Computed values

Task: estimate the LDA result for SrIn2O4 [No. 166].
Answer: volume of the unit cell (hexagonal axes, 21 atoms) 326.0 Å³

Task: estimate the r2SCAN+U result for Mn2TaMoO6 [R3].
Answer: volume of the unit cell (hexagonal axes, 30 atoms) 355.8 Å³

Task: estimate the GGA-PBEsol result for BaPdO3 [No. 12].
Answer: volume of the unit cell 292.4 Å³ and number of formula units Z 4

Task: estimate the GGA-PBEsol result for LiLaSn2O6 [P4/mmm].
Answer: volume of the unit cell (10 atoms) 131.7 Å³

Q: What does r2SCAN+rVV10 give for NbReO6 [C2]?
A: The volume of the unit cell (Z = 2) is 214.6 Å³ and the volume per atom is 13.41 Å³.

Task: estimate the LDA result for In2PSb [P-4m2].
Answer: volume of the unit cell 114.6 Å³, number of atoms in the cell 4 and volume per atom 28.65 Å³

Task: estimate the MACE-MPA-0 (machine-learned potential) result for AlCo [R-3m].
Answer: volume of the unit cell (hexagonal axes, Z = 3) 73.17 Å³

Task: estimate the GGA-PBEsol result for In3PAsSb [No. 156].
Answer: volume of the unit cell (Z = 1) 175.9 Å³

Task: estimate the AM05 result for IrSn2 [Fm-3m].
Answer: volume of the unit cell 254.4 Å³ and number of formula units Z 4

Task: estimate the GGA-PBEsol result for Nb2Ru3Co [No. 166].
Answer: volume of the unit cell (hexagonal axes) 259.8 Å³, number of atoms in the cell 18 and volume per atom 14.43 Å³

Q: What does r2SCAN+rVV10 give for PbPd2O6 [No. 162]?
A: The volume of the unit cell is 105.0 Å³ and the number of formula units Z is 1.

Task: estimate the r²SCAN result for Gd10S19 [P42/n].
Answer: volume of the unit cell (Z = 2) 1218 Å³ and volume per atom 21.00 Å³

Task: estimate the r²SCAN result for Pt2MnAl [No. 225].
Answer: volume of the unit cell 234.6 Å³ and number of atoms in the cell 16

Task: estimate the PET-OMat-S (machine-learned potential) result for YNiIn [No. 62].
Answer: volume of the unit cell (Z = 4) 243.9 Å³

Task: estimate the r²SCAN result for MgZnSiO4 [No. 8].
Answer: volume of the unit cell 142.8 Å³, number of atoms in the cell 14 and volume per atom 10.20 Å³

Task: estimate the r²SCAN result for Au8CdInSb6 [No. 71].
Answer: volume of the unit cell 733.8 Å³ and number of atoms in the cell 32

Q: What does r²SCAN give for Cu2CoO3 [Pmmn]?
A: The volume of the unit cell is 120.6 Å³ and the number of atoms in the cell is 12.

Task: estimate the r²SCAN result for SnNbO4 [No. 8].
Answer: volume of the unit cell (24 atoms) 317.5 Å³

Q: What does MS0 give for rhombohedral perovskite LaGaO3?
A: The volume of the unit cell (hexagonal axes) is 356.2 Å³ and the number of formula units Z is 6.

Q: What does r2SCAN+U give for CuVF7 [No. 12]?
A: The volume of the unit cell (Z = 2) is 210.2 Å³.

Task: estimate the r2SCAN+U result for LiMn2FeO4 [No. 121].
Answer: volume of the unit cell 194.4 Å³ and number of formula units Z 2

Q: What does r2SCAN+D3(BJ) give for SrAuBi [No. 109]?
A: The volume of the unit cell is 363.8 Å³, the number of formula units Z is 4 and the volume per atom is 30.32 Å³.

Q: What does LDA give for fcc Ag?
A: The volume of the unit cell (4 atoms) is 64.81 Å³ and the volume per atom is 16.20 Å³.

Q: What does r²SCAN give for CaAl2Sb2O7 [R32]?
A: The volume of the unit cell (hexagonal axes) is 546.1 Å³ and the number of formula units Z is 3.

Q: What does HSE give for ScCuSe2 [No. 12]?
A: The volume of the unit cell is 337.0 Å³, the number of formula units Z is 4 and the volume per atom is 21.06 Å³.

Task: estimate the r2SCAN+rVV10 result for Rb3K3Te2S4 [No. 189].
Answer: volume of the unit cell 431.3 Å³, number of formula units Z 1 and volume per atom 35.94 Å³

Q: What does GGA-PBEsol give for NiMn [No. 166] (remark: doubtful)?
A: The volume of the unit cell (hexagonal axes) is 61.76 Å³ and the number of atoms in the cell is 6.

Q: What does HSE give for Ca4AsSe2Cl [I4/mmm]?
A: The volume of the unit cell (16 atoms) is 420.1 Å³.

Q: What does r²SCAN give for Fe2CoRh [No. 225]?
A: The volume of the unit cell (Z = 4) is 200.5 Å³.

Task: estimate the PET-OMat-S (machine-learned potential) result for Zr3GeO8 [No. 121].
Answer: volume of the unit cell 269.8 Å³ and number of atoms in the cell 24

Q: What does GGA-PBEsol give for Cr4Sn [No. 87]?
A: The volume of the unit cell (10 atoms) is 127.8 Å³.

Q: What does MACE-MPA-0 (machine-learned potential) give for Rh6ZnPt [No. 65]?
A: The volume of the unit cell is 228.2 Å³ and the number of formula units Z is 2.